Simulation summary

With r²SCAN with HSE06 band edges, we obtain for a copper-on-gallium antisite in Ag1 Cu1 Ga2 Se4 (I-4) (2d (0, 0.5, 0.75), growth limit minimizing the defect's ΔHf) (remark: further charges may be stable) a defect formation energy at the valence band maximum (q = -1) of 1.03 eV and a defect formation energy at the valence band maximum (q = -2) of 2.15 eV.
With r²SCAN with HSE06 band edges, we obtain for a chromium-on-magnesium substitution in Ba1 Mg1 O2 (Cmcm) (in the growth limit that most favours this defect) a defect formation energy at the valence band maximum (q = +4) of -5.88 eV, a defect formation energy at the valence band maximum (q = +3) of -5.74 eV, a defect formation energy at the valence band maximum (q = +2) of -4.96 eV, a defect formation energy at the valence band maximum (q = +1) of -2.33 eV, a defect formation energy at the valence band maximum (q = 0) of 1.21 eV and a defect formation energy at the valence band maximum (q = -1) of 5.21 eV.
With r²SCAN with HSE06 band edges, we obtain for the tantalum vacancy in O8 Rh1 Sr4 Ta1 (Cmmm) (in the growth limit that most favours this defect) (remark: further charges may be stable) a defect formation energy at the valence band maximum (q = 0) of 3.64 eV, a defect formation energy at the valence band maximum (q = -2) of 3.95 eV, a defect formation energy at the valence band maximum (q = -4) of 7.18 eV and a defect formation energy at the valence band maximum (q = -5) of 9.29 eV.
With r²SCAN with HSE06 band edges, we obtain for the aluminum vacancy in Ag1 Al1 Hg2 S4 (I-42m) (in the growth limit that most favours this defect) (remark: further charges may be stable) a defect formation energy at the valence band maximum (q = +3) of -0.55 eV, a defect formation energy at the valence band maximum (q = +2) of 0.27 eV, a defect formation energy at the valence band maximum (q = +1) of 0.94 eV, a defect formation energy at the valence band maximum (q = 0) of 1.94 eV, a defect formation energy at the valence band maximum (q = -1) of 2.85 eV and a defect formation energy at the valence band maximum (q = -2) of 4.23 eV.
With r²SCAN with HSE06 band edges, we obtain for a zinc-on-copper substitution in Cu2 Mo1 O4 (Fddd) (in the growth limit that most favours this defect) (remark: further charges may be stable) a defect formation energy at the valence band maximum (q = +1) of 0.46 eV, a defect formation energy at the valence band maximum (q = 0) of 2.15 eV and a defect formation energy at the valence band maximum (q = -1) of 3.67 eV.
Calculations on the tin vacancy in pyrite-type SnO2 (in the growth limit that most favours this defect) with r²SCAN with HSE06 band edges (remark: further charges may be stable) yield a defect formation energy at the valence band maximum (q = +4) of 2.92 eV, a defect formation energy at the valence band maximum (q = +3) of 3.96 eV, a defect formation energy at the valence band maximum (q = +2) of 5.23 eV, a defect formation energy at the valence band maximum (q = +1) of 6.87 eV, a defect formation energy at the valence band maximum (q = 0) of 8.31 eV and a defect formation energy at the valence band maximum (q = -1) of 10.45 eV.
With r²SCAN with HSE06 band edges, we obtain for a tantalum-on-aluminum antisite in Al1 O4 Ta1 (C2/m) (in the growth limit that most favours this defect) a defect formation energy at the valence band maximum (q = +2) of -7.16 eV, a defect formation energy at the valence band maximum (q = +1) of -2.85 eV, a defect formation energy at the valence band maximum (q = -1) of 6.93 eV and a defect formation energy at the valence band maximum (q = -2) of 12.99 eV.
Calculations on a nitrogen-on-sulfur substitution in La1 P1 S1 (Pnma) (Wyckoff 4c, x = 0.49, y = 0.25, z = 0.68, in the chemical potential limit that most favors the defect) with r²SCAN with HSE06 band edges (remark: further charges may be stable) yield a defect formation energy at the valence band maximum (q = +1) of 3.23 eV and a defect formation energy at the valence band maximum (q = -1) of 2.66 eV.
With r²SCAN+rVV10 with HSE06 band edges, we obtain for a bismuth-on-tellurium antisite in tellurobismuthite (Bi2Te3) (Wyckoff 6c, x = 0, y = 0, z = 0.21, in the chemical potential limit that most favors the defect) a defect formation energy at the valence band maximum (q = 0) of 0.69 eV and a defect formation energy at the valence band maximum (q = -1) of 0.69 eV.
Calculations on a molybdenum-on-scandium antisite in Mo1 O12 Sc6 (R-3) (in the growth limit that most favours this defect) with r²SCAN with HSE06 band edges (remark: further charges may be stable) yield a defect formation energy at the valence band maximum (q = +3) of -8.29 eV, a defect formation energy at the valence band maximum (q = +2) of -5.42 eV and a defect formation energy at the valence band maximum (q = +1) of -2.40 eV.
With r²SCAN with HSE06 band edges, we obtain for a sulfur-on-fluorine substitution in B1 Ba1 F2 Ga1 O3 (P6_3/m) (in the growth limit that most favours this defect) (remark: further charges may be stable) a defect formation energy at the valence band maximum (q = 0) of 2.91 eV and a defect formation energy at the valence band maximum (q = -1) of 6.00 eV.
Calculations on N on O's site in Sr2MgWO6 (I4/m) (site 4e at 0 0 0.26, in the growth that favours it most) with r²SCAN with HSE06 band edges (remark: further charges may be stable) yield a defect formation energy at the valence band maximum (q = +3) of -1.30 eV, a defect formation energy at the valence band maximum (q = +2) of -0.72 eV, a defect formation energy at the valence band maximum (q = +1) of 0.78 eV, a defect formation energy at the valence band maximum (q = 0) of 2.24 eV and a defect formation energy at the valence band maximum (q = -1) of 3.87 eV.
Calculations on a tin-on-zinc antisite in kesterite Cu2ZnSnS4 (in the growth limit that most favours this defect) with r²SCAN with HSE06 band edges (remark: further charges may be stable) yield a defect formation energy at the valence band maximum (q = +2) of -0.03 eV, a defect formation energy at the valence band maximum (q = +1) of 0.60 eV and a defect formation energy at the valence band maximum (q = 0) of 1.49 eV.
Calculations on O vacancy in CaGe2O5 (Pbam) (site 4f at 0 0.5 0.29, in the growth that favours it most) with r²SCAN with HSE06 band edges (remark: further charges may be stable) yield a defect formation energy at the valence band maximum (q = +2) of -5.00 eV, a defect formation energy at the valence band maximum (q = +1) of -1.16 eV and a defect formation energy at the valence band maximum (q = 0) of 2.16 eV.
Calculations on a lithium-on-zinc substitution in ordered Mg0.25Zn0.75S (P-43m) (in the growth limit that most favours this defect) with r²SCAN with HSE06 band edges (remark: further charges may be stable) yield a defect formation energy at the valence band maximum (q = +1) of 1.58 eV, a defect formation energy at the valence band maximum (q = 0) of 1.27 eV and a defect formation energy at the valence band maximum (q = -1) of 1.77 eV.
With r²SCAN+rVV10 with HSE06 band edges, we obtain for a nitrogen-on-sulfur substitution in In1 S1 Sb1 (C2/m) (in the growth limit that most favours this defect) a defect formation energy at the valence band maximum (q = +1) of 3.68 eV, a defect formation energy at the valence band maximum (q = 0) of 3.20 eV and a defect formation energy at the valence band maximum (q = -1) of 3.27 eV.
Calculations on the sulfur vacancy in ordered CuAlSe0.5S1.5 (C2) (Wyckoff 4c, x = 0.25, y = 0.27, z = 0.74, in the chemical potential limit that most favors the defect) with r²SCAN with HSE06 band edges (remark: further charges may be stable) yield a defect formation energy at the valence band maximum (q = +2) of 1.15 eV, a defect formation energy at the valence band maximum (q = 0) of 2.19 eV, a defect formation energy at the valence band maximum (q = -1) of 4.27 eV, a defect formation energy at the valence band maximum (q = -2) of 7.32 eV and a defect formation energy at the valence band maximum (q = -3) of 10.95 eV.
With r²SCAN with HSE06 band edges, we obtain for an arsenic-on-sulfur substitution in pyrite-type CdS2 (Pa-3) (in the growth limit that most favours this defect) (remark: further charges may be stable) a defect formation energy at the valence band maximum (q = -1) of 2.20 eV.
Calculations on a native scandium interstitial in O4 Sc1 V1 (Cmcm) (in the growth limit that most favours this defect) with r²SCAN with HSE06 band edges (remark: further charges may be stable) yield a defect formation energy at the valence band maximum (q = +3) of -7.25 eV, a defect formation energy at the valence band maximum (q = +2) of -4.26 eV and a defect formation energy at the valence band maximum (q = 0) of 3.13 eV.
With r²SCAN with HSE06 band edges, we obtain for O on F's site in CaSnF6 (R-3) (in the growth that favours it most) a defect formation energy at the valence band maximum (q = +2) of -0.09 eV, a defect formation energy at the valence band maximum (q = +1) of 0.20 eV, a defect formation energy at the valence band maximum (q = 0) of 2.18 eV and a defect formation energy at the valence band maximum (q = -1) of 7.18 eV.
With r²SCAN with HSE06 band edges, we obtain for a nitrogen-on-sulfur substitution in Ag5 Ba2 La1 S6 (C2/m) (4i, frac. coords. 0.13 0 0.45, growth conditions minimizing the defect's E_form) (remark: further charges may be stable) a defect formation energy at the valence band maximum (q = +1) of 4.15 eV and a defect formation energy at the valence band maximum (q = -1) of 4.92 eV.
With r²SCAN with HSE06 band edges, we obtain for a carbon-on-arsenic substitution in As1 O1 Y1 Zn1 (P4/nmm) (in the growth limit that most favours this defect) a defect formation energy at the valence band maximum (q = 0) of 3.48 eV and a defect formation energy at the valence band maximum (q = -1) of 3.48 eV.
Calculations on Na vacancy in C2H8NNaO6P2 (P-1) (in equilibrium with the phases into which the crystal would decompose) with r²SCAN+rVV10 with HSE06 band edges (remark: further charges may be stable) yield a defect formation energy at the valence band maximum (q = 0) of 2.37 eV and a defect formation energy at the valence band maximum (q = -1) of 4.40 eV.
Calculations on a nitrogen-on-oxygen substitution in Li1 Nb1 O2 (R3m) (3a site at x = 0, y = 0, z = 0.59, growth conditions giving the lowest defect formation energy) with r²SCAN with HSE06 band edges yield a defect formation energy at the valence band maximum (q = 0) of 1.26 eV and a defect formation energy at the valence band maximum (q = -1) of 1.30 eV.
Calculations on interstitial H in MgGeTeO6 (P-31c) (in equilibrium with the phases into which the crystal would decompose) with r²SCAN with HSE06 band edges (remark: further charges may be stable) yield a defect formation energy at the valence band maximum (q = +1) of -2.24 eV and a defect formation energy at the valence band maximum (q = -1) of 6.27 eV.
With r²SCAN with HSE06 band edges, we obtain for H vacancy in Pr2(HPO3)3·H2O (P21/c) (site 4e at 0.14 0.75 0.33, in equilibrium with the phases into which the crystal would decompose) a defect formation energy at the valence band maximum (q = +1) of -0.94 eV, a defect formation energy at the valence band maximum (q = 0) of 1.75 eV and a defect formation energy at the valence band maximum (q = -1) of 5.69 eV.
With r²SCAN with HSE06 band edges, we obtain for a sulfur-on-phosphorus substitution in Au2 Ba1 P4 (Fddd) (in the growth limit that most favours this defect) a defect formation energy at the valence band maximum (q = +1) of 1.57 eV, a defect formation energy at the valence band maximum (q = 0) of 2.25 eV and a defect formation energy at the valence band maximum (q = -1) of 3.19 eV.
With r²SCAN with HSE06 band edges, we obtain for a selenium-on-sulfur substitution in Bi1 Rh1 S1 (P2_13) (in the growth limit that most favours this defect) a defect formation energy at the valence band maximum (q = 0) of 0.10 eV.
Calculations on a silicon-on-boron substitution in beta-KBH4 (in equilibrium with the competing phases the host would decompose into) with r²SCAN with HSE06 band edges yield a defect formation energy at the valence band maximum (q = +1) of -2.15 eV, a defect formation energy at the valence band maximum (q = 0) of 2.98 eV and a defect formation energy at the valence band maximum (q = -1) of 8.51 eV.
Calculations on P on S's site in BaCu4S3 (Cmcm) (site 4c at 0 0.94 0.25, in the growth that favours it most) with r²SCAN with HSE06 band edges (remark: The perfect crystal gains by a distortion that a defect or a carrier set off in another calculation, so it is probably unstable at 0 K, and these numbers are for the undistorted form) yield a defect formation energy at the valence band maximum (q = 0) of 1.14 eV and a defect formation energy at the valence band maximum (q = -1) of 1.16 eV.
With r²SCAN with HSE06 band edges, we obtain for Ti vacancy in Ba7SrTi8O24 (I4mm) (site 8c at 0.25 0.25 0.88, in the growth that favours it most) (remark: By its imaginary polar vibration the perfect crystal would distort at 0 K, and these numbers are for the undistorted form) a defect formation energy at the valence band maximum (q = +2) of 3.32 eV, a defect formation energy at the valence band maximum (q = +1) of 3.62 eV, a defect formation energy at the valence band maximum (q = -1) of 5.58 eV, a defect formation energy at the valence band maximum (q = -2) of 7.35 eV and a defect formation energy at the valence band maximum (q = -4) of 8.39 eV.
With r²SCAN+rVV10 with HSE06 band edges, we obtain for a silicon-on-aluminum substitution in Al2 Ga1 Sb3 (Cc) (4a site at x = -0.0, y = 0.25, z = 0.5, growth conditions giving the lowest defect formation energy) a defect formation energy at the valence band maximum (q = +1) of 0.12 eV, a defect formation energy at the valence band maximum (q = 0) of 1.61 eV, a defect formation energy at the valence band maximum (q = -1) of 2.83 eV and a defect formation energy at the valence band maximum (q = -2) of 4.84 eV.